crystal; symmetry; functional; result
Ga4N3P; R3m; r2SCAN+rVV10; "unit cell volume (hexagonal axes, 24 atoms) 318.8 Å³; volume per atom 13.28 Å³"
Br4 I2 Ir1 Li2; C2/m; r2SCAN+D3(BJ); "conventional cell volume 482.8 Å³; number of formula units Z 2; volume per atom 26.82 Å³"
arsenic(III) chloride; P2₁2₁2₁; r2SCAN+D4; "volume of the unit cell 453.4 Å³; number of atoms in the cell 16"
zinc-blende AlAs; F-43m; DFT-PBEsol; "unit cell volume (8 atoms) 183.7 Å³; volume per atom 22.97 Å³"
Cd1 La2 Mg4 Pt1; Amm2; PET-OMAD-S (machine-learned potential); "volume of the conventional unit cell 388.4 Å³; number of atoms in the cell 16"
YZnAsO; P4/nmm; DFT-PBEsol; "cell volume V 134.0 Å³; number of formula units Z 2"
Pd2 Pt1 Zn1; P4/mmm; DFT (LDA); volume of the unit cell (4 atoms) 55.86 Å³
Cd1 Ge1 O6 Zn4; R3; WC; "unit cell volume (hexagonal axes, Z = 3) 452.9 Å³; volume per atom 12.58 Å³"
C₅H₂NCl₅; P1; r2SCAN+D4; "unit-cell volume 236.1 Å³; number of atoms in the cell 13"
Cd3 Hg1 S4; Amm2; Stillinger-Weber (force field); "cell volume V 398.6 Å³; number of formula units Z 2; volume per atom 24.91 Å³"
Cs2GeCl4; Fmm2; r2SCAN+rVV10; "unit cell volume 948.4 Å³; number of atoms in the cell 28"
BaAgAs; P63/mmc; PET-OMat-S (machine-learned potential); "cell volume 171.2 Å³; number of formula units Z 2; volume per atom 28.53 Å³"
As1 Ba1 Ir2 P1; I4mm; DFT (r2SCAN); volume of the unit cell (10 atoms) 207.6 Å³
C14 CeOs₂; P6₃/mmc; DFT (r2SCAN); "cell volume V (Z = 4) 218.6 Å³; volume per atom 18.22 Å³"
Pb3 S1 Se4 Sn2; I4/mmm; DFT (r2SCAN); volume of the conventional unit cell (Z = 2) 560.8 Å³
B5 Co1 Ho1 O10; P2₁/c; r2SCAN+U; "unit cell volume 601.8 Å³; number of formula units Z 4; volume per atom 8.850 Å³"
Al1 Rh1 Ta4; I422; SOGGA11; unit cell volume (Z = 2) 209.5 Å³
Cu1 Nb1 Zr2; P4/mmm; DFT (r2SCAN); unit-cell volume (4 atoms) 75.04 Å³
Na2Ti2Sb2O; I4/mmm; MACE-MPA-0 (machine-learned potential); "unit cell volume 286.3 Å³; number of formula units Z 2"
copper(II) tetrachloroaluminate; P2₁/c; r2SCAN+rVV10; "unit cell volume 557.5 Å³; number of formula units Z 2"
LaYPdZn; F-43m; SOGGA; "unit-cell volume (16 atoms) 363.1 Å³; volume per atom 22.69 Å³"
TlCu3In6SiTe13; P1; r2SCAN+rVV10; unit cell volume (Z = 1) 786.7 Å³
HfZrNb2O8; C222; DFT (r2SCAN); "cell volume 328.5 Å³; number of formula units Z 2"
Al4 As1 In1 P4; R3m; DFT (r2SCAN); "conventional cell volume (hexagonal axes) 657.9 Å³; number of atoms in the cell 30; volume per atom 21.93 Å³"